First-principles data

Co in Fm3̄m, #225; r²SCAN; permittivity at 633 nm (ε1) -7.5; permittivity at 633 nm (ε2) 21
Ca2CrO3(PO4) in Cm; r²SCAN+U; electron mass (along c) 1.7 m_e; electron mass (normal to the bc plane) 11 m_e; electron mass (along b) 46 m_e
amorphous cobalt-iron-boron (56 at.% Co, 23 at.% Fe and 21 at.% B); r²SCAN (remark: a learned potential made the glass); density 8.02 g/cm³
Ti₂Hf₂O in P4/mmm, #123, uniaxially strained by +2% along [110]; HSEsol; lowest optical phonon at the zone centre (negative if imaginary) 131.3 cm⁻¹
defect chalcopyrite HgIn2Te4 in I-4; r²SCAN+rVV10; band centre from the valence band top (filled shells, Te 5s) -10.84 eV; electrons per atom (filled shells, Te 5p) 4.4; band centre from the valence band top (filled shells, Te 5p) -2.23 eV
orthorhombic CdP₂(100) with a trigonal CaMg₂As₂(0001) overlayer; r²SCAN+rVV10 with HSE06 band edges; valence offset (film less substrate) 0.25 eV; conduction offset (film less substrate) -0.03 eV
ZnAl2Te4 in I-4, neutral Al vacancy, site 2c at 0 0.5 0.25, Al-rich; r²SCAN+rVV10; defect formation energy 2.8 eV
CuNi₂Ba in R3̄m, #166; r²SCAN; elastic constant (C11) 177 GPa; elastic constant (C12) 61.3 GPa; elastic constant (C13) 23.0 GPa; elastic constant (C33) 117 GPa; elastic constant (C44) 8.6 GPa; elastic constant (C14) 2.7 GPa
ordered Bi₂Se₁.₅S₁.₅ in Pmc2₁, #26, native Se interstitial, defect formation energy minimized over growth conditions; r²SCAN+rVV10 with HSE06 band edges (remark: further charges may be stable); formation energy with Fermi level at valence band top (charge -2) 4.10 eV
AlPt₂ScCa in I4̄m2, #119; r²SCAN; interband ε2 (3 eV) 8.5; interband ε2 (5 eV) 6.1
Sn₆NiBa in R3̄m, #166; r²SCAN; states at Fermi level with spin-orbit coupling 0.28 per eV per atom
MnAgF₆ in P1̄, #2; r²SCAN+U; Curie temperature 48 K; mean field temperature 79 K; Curie Weiss temperature -49 K; magnon bandwidth 42 meV; spin wave stiffness 61 meV Å²; exchange stiffness 0.48 pJ/m
OsRa₂O₆ in Fm3̄m, #225; r²SCAN; energy above hull 0.0 meV/atom; cohesive energy 5.16 eV/atom; density 8.27 g/cm³; formation energy with spin-orbit coupling -2.037 eV/atom
cubic PbSe(110) with a rhombohedral RbDyS₂(101̄4) overlayer; r²SCAN+rVV10 with HSE06 band edges (remark: 4f levels left out); valence offset (film less substrate) -1.13 eV; conduction offset (film less substrate) 1.70 eV
Zr2V2C3N in R-3m; PBEsol; volume 10 Å³/atom
ordered Mg₀.₆Zn₀.₃Cd₀.₁ in Cm, #8; PBEsol (remark: doubtful: it relaxed to a cell whose proportions differ from the given one's by over 8%); density of states within about 0.4 eV of the Fermi level 0.326 states/eV per atom; highest zone-centre vibration of the computed cell 296.9 cm⁻¹; energy of mixing from Mg3Zn2 and Mg3Cd2 in the Immm structure 5.978 meV/atom
CoRhBaP₂ in I4̄m2, #119; LDA; volume 18 Å³/atom
RuTh₃I₃ in P2₁/m, #11; r²SCAN+rVV10; density 8.13 g/cm³; cohesive energy 5.27 eV/atom
Mo₃Si/N-terminated diamond(100) Schottky junction; r²SCAN; interface energy 3.26 J/m²
AgAuO2 in P21/c, F on O's site, in equilibrium with the phases into which the crystal would decompose; r²SCAN with HSE06 band edges; formation energy with Fermi level in mid gap 1.41 eV
orthorhombic SrGd₂O₄(001) with a cubic CdS(110) overlayer; r²SCAN+rVV10 with HSE06 band edges (remark: 4f levels left out); valence offset (film less substrate) 0.46 eV; conduction offset (film less substrate) -2.52 eV
Co₂Hf₃ in Immm, #71; r²SCAN; mean Bader basin volume (Hf) 15.9 Å³; mean Bader basin volume (Co) 18.7 Å³
Li3Sc2TiS6 in C2/m; r²SCAN; energy above hull 18 meV/atom; cohesive energy 4.81 eV/atom; density 2.78 g/cm³
Sc3Fe in Cmcm; r²SCAN; energy of formation 0.0 eV/atom
PtCaTeO₆ in P312, #149, mobile holes (h⁺); r²SCAN with spin–orbit coupling (remark: The holes are so heavy that they may hop rather than move in bands, which the calculation assumes); Seebeck coefficient at 600 K (doping 1e+18 per cm³) 847 μV/K; Seebeck coefficient at 600 K (doping 1e+19 per cm³) 649 μV/K; Seebeck coefficient at 600 K (doping 1e+20 per cm³) 450 μV/K; Seebeck coefficient at 600 K (doping 1e+21 per cm³) 250 μV/K
In₃Pt₂Sc₃ in P6̄2m, #189; r²SCAN; permittivity at 633 nm (ε1) -6.0; permittivity at 633 nm (ε2) 19
ordered TiMnIrGe₀.₅Si₀.₅ in P4̄m2, #115; r²SCAN; volume 13 Å³/atom
ScMgCu10 in Pmmm; r²SCAN; quadrupole coupling size (Mg) 7.98 MHz; highest NQR line (Mg) 2.39 MHz
NbSiSb in P4/nmm, #129; r²SCAN; resistivity times mean free path along worst axis 53.5 ×10⁻¹⁶ Ω m²
FeCoP₄O₁₂ in C2/c, #15; r²SCAN+U and HSE06; strongest infrared line 997 cm-1; strongest infrared line's intensity 2617 km/mol; total infrared intensity 13106 km/mol; highest polar longitudinal frequency 1365 cm-1
AlSc₂ in P6₃/mmc, #194; HSEsol; energy of formation -0.4 eV/atom
AlNa₃K₆Sb₄ in P6₃/mmc, #194; r²SCAN+rVV10; distance to the next valence band 0.00 eV